Computed values

PET-OMat-S (machine-learned potential) run on niobium aluminum carbide (NbAlC2) (space group P3m1) finished: formation enthalpy = 0.02 eV/atom
r²SCAN+rVV10 run on tantalum nickel germanide (Ta4Ni5Ge5) (space group I-4) finished: formation enthalpy = -0.35 eV/atom
r²SCAN+U+rVV10 run on KMnCl4 (space group P21/c) finished: formation enthalpy = -1.57 eV/atom
r²SCAN run on BiNbS2 (space group P63/mmc) finished: formation enthalpy = -0.95 eV/atom
r²SCAN run on CsAuPo (space group P63/mmc) finished: formation enthalpy = -0.67 eV/atom
r²SCAN+rVV10 run on palladium diarsenide (space group P-1) finished: formation enthalpy = -0.24 eV/atom
SevenNet-0 (machine-learned potential) run on TiCrCo2Sb2 (space group R3m) finished: formation enthalpy = -0.32 eV/atom
r²SCAN+U run on titanium vanadium oxide (TiVO4) (space group Cmmm) finished: formation enthalpy = -2.86 eV/atom
GGA-PBE run on lithium rhodium lead germanide (Li4Rh2PbGe) (space group I-42d) finished: formation enthalpy = -0.41 eV/atom
r²SCAN run on MnOF2 (space group Cc) finished: formation enthalpy = -2.33 eV/atom
r²SCAN run on GeFe2O4 (space group Fd-3m) (remark: doubtful: it includes the strain energy of another functional's geometry) finished: formation enthalpy = -1.54 eV/atom
r²SCAN run on intermetallic Li2Ag (space group P6/mmm) finished: formation enthalpy = -0.13 eV/atom
r²SCAN+rVV10 run on CsPdPSe4 (space group I4/mcm) finished: formation enthalpy = -0.59 eV/atom
r²SCAN run on intermetallic Ti5VCo2 (space group P4/mmm) finished: formation enthalpy = -0.11 eV/atom
r²SCAN run on potassium platinum hydride (K2PtH3) (space group Cmmm) finished: formation enthalpy = -0.43 eV/atom
r²SCAN run on antifluorite magnesium plumbide finished: formation enthalpy = -0.17 eV/atom [expt.: formation enthalpy -52.72 kJ/mol (antifluorite, 300 K)]
DFT-LDA run on iridium oxide (space group P42/mnm) finished: formation enthalpy = -1.20 eV/atom [expt.: formation enthalpy -241.5 kJ/mol (298 K)]
GGA-PBE run on GaB2N2P (space group I-4m2) (remark: doubtful: it includes the strain energy of another functional's geometry) finished: formation enthalpy = -0.41 eV/atom
HSEsol run on CsMgBr3 (space group P63/mmc) finished: formation enthalpy = -1.83 eV/atom
r²SCAN+U run on LiMn2O2(PO4) (space group P-1) finished: formation enthalpy = -2.28 eV/atom
HSE run on radium bismuth tantalum oxide (Ra2BiTaO6) (space group R-3) finished: formation enthalpy = -2.50 eV/atom
r²SCAN+D4 run on cadmium hydroxybromide (space group P63mc) finished: formation enthalpy = -1.15 eV/atom
GGA-PBE run on manganese(III) oxide (space group R-3) finished: formation enthalpy = -1.63 eV/atom [expt.: Mn2O3 (phase not stated): formation enthalpy -959 kJ/mol (298 K)]
r²SCAN run on lanthanum titanium oxide (La2TiO5) (space group I4mm) finished: formation enthalpy = -3.58 eV/atom
r²SCAN run on intermetallic WBe2 (space group Fd-3m) finished: formation enthalpy = -0.32 eV/atom
r²SCAN run on BaMn(SeO4)2 (space group P321) finished: formation enthalpy = -1.51 eV/atom
GGA-PBE run on otavite (cadmium carbonate) finished: formation enthalpy = -1.32 eV/atom [expt.: formation enthalpy -178.2 kcal/mol (298 K)]
r²SCAN run on thallium palladium selenide (TlPd2Se3) (space group P-3m1) finished: formation enthalpy = -0.46 eV/atom
r²SCAN run on magnesium sulfate (space group P21/c) finished: formation enthalpy = -2.10 eV/atom [expt.: MgSO4 (Cmcm): formation enthalpy -1284.9 kJ/mol (298 K)]
r²SCAN+U+rVV10 run on Cs3CoO3I (space group P21) finished: formation enthalpy = -1.42 eV/atom
GGA-PBE run on tantalum titanium carbide (Ta3TiC4) (space group P4/mmm) finished: formation enthalpy = -0.75 eV/atom
r²SCAN run on thorium copper antimonide (ThCu2Sb2) (space group P-3m1) finished: formation enthalpy = -0.46 eV/atom